Simulation summary

tetragonal Hf2Ge in I4/mcm, no. 140 by DFT (r2SCAN) => unit cell volume (12 atoms) 230.3 Å³
Cu2BiF8 in C2/m by rev-vdW-DF2 => unit cell volume 299.3 Å³, number of atoms in the cell 22
cubic Nb2CrMn in Fm-3m, no. 225 by PET-OMat-S (machine-learned potential) => conventional cell volume (16 atoms) 235.3 Å³, volume per atom 14.71 Å³
tetragonal CaGa6 in P4/mmm, no. 123 by DFT (r2SCAN) => volume of the conventional unit cell (Z = 1) 139.3 Å³
orthorhombic MgPdAl2 in Cmcm, no. 63 by DFT (r2SCAN) => unit-cell volume 274.1 Å³, number of atoms in the cell 16
monoclinic HfTeS4 in C2/m, no. 12 by HSE06+D3(BJ) => unit cell volume 266.8 Å³, number of atoms in the cell 12, volume per atom 22.23 Å³
trigonal Ni9In3H2 in P-3m1, no. 164 by DFT (r2SCAN) => volume of the conventional unit cell (14 atoms) 154.1 Å³
orthorhombic TaNb2MoW12 in Fmmm, no. 69 by PET-MAD-S 1.6 (machine-learned potential) => unit-cell volume (64 atoms) 1042 Å³, volume per atom 16.28 Å³
orthorhombic BeBrCl in Ima2, no. 46 by PBE+D3(BJ) => cell volume V (12 atoms) 293.2 Å³, volume per atom 24.43 Å³
orthorhombic CaCuScTeS2 in Cmcm, no. 63 by DFT (r2SCAN) => unit cell volume 543.1 Å³, number of formula units Z 4
monoclinic In24SbAs7O56 in C2, no. 5 by DFT (r2SCAN) => cell volume 2019 Å³, number of formula units Z 2
orthorhombic Sr2SnTe3Se in Ama2, no. 40 by N12 => volume of the unit cell 984.4 Å³, number of atoms in the cell 28, volume per atom 35.16 Å³
TiTa2GeC2 in P63mc by DFT (r2SCAN) => volume of the conventional unit cell (Z = 2) 154.1 Å³, volume per atom 12.84 Å³
orthorhombic Li2PtO2 in Immm, no. 71 by r²SCAN+rVV10 => cell volume V 103.1 Å³, number of atoms in the cell 10
hexagonal Zr3Co2Cu3 in P-62m, no. 189 by MACE-MPA-0 (machine-learned potential) => unit cell volume 127.8 Å³, number of atoms in the cell 8
orthorhombic ScSb3S6 in Pnma, no. 62 by r²SCAN+rVV10 => unit cell volume (Z = 4) 945.6 Å³
TiZrTaSe6 in P3m1 by r²SCAN+rVV10 => cell volume V (Z = 1) 208.5 Å³
tetragonal Fe5CoRh2 in I4/mmm, no. 139 by DFT (r2SCAN) => volume of the unit cell (16 atoms) 200.9 Å³, volume per atom 12.55 Å³
cubic Sr2Ir in Fm-3m, no. 225 by PET-OMAD-S (machine-learned potential) => unit cell volume (12 atoms) 361.4 Å³
pauflerite (VSO5) by PBE+U => conventional cell volume 346.4 Å³, number of formula units Z 4
BiCrO3 in R32 by DFT-PBEsol => volume of the conventional unit cell (hexagonal axes) 379.3 Å³, number of formula units Z 6, volume per atom 12.64 Å³
monoclinic ruthenium tetroxide in C2/c, no. 15 by vdW-DF-C09 => volume of the unit cell (Z = 4) 280.2 Å³
hexagonal NbPdGe in P63/mmc, no. 194 by mBEEF => unit-cell volume (6 atoms) 92.52 Å³
tetragonal Ce2USe4 in I-42d, no. 122 by r²SCAN+rVV10 => unit-cell volume (Z = 4) 710.9 Å³
trigonal TaReS2Se2 in P3m1, no. 156 by r²SCAN+rVV10 => unit-cell volume (Z = 1) 120.2 Å³, volume per atom 20.03 Å³
trigonal LaInAlGe2 in P3m1, no. 156 by WC => unit cell volume (Z = 1) 119.1 Å³, volume per atom 23.83 Å³
orthorhombic Y3GaO6 in Cmc21, no. 36 by hybrid DFT (HSE06) => volume of the unit cell 528.0 Å³, number of atoms in the cell 40, volume per atom 13.20 Å³
Bi4Sb in I4/mmm by PET-OMAD-S (machine-learned potential) => unit cell volume (10 atoms) 291.4 Å³, volume per atom 29.14 Å³
hexagonal SrAuAs in P63/mmc, no. 194 by DFT (r2SCAN) => unit cell volume (6 atoms) 148.9 Å³
BaCuAlH6 in F-43m by DFT (LDA) => volume of the unit cell 402.6 Å³, number of formula units Z 4
tetragonal ZnSnO2 in P4mm, no. 99 by r²SCAN+rVV10 => cell volume V (4 atoms) 66.50 Å³
trigonal Cu2InAlO4 in P-3m1, no. 164 by SevenNet-l3i5+D3(BJ) (machine-learned potential) => cell volume (8 atoms) 94.87 Å³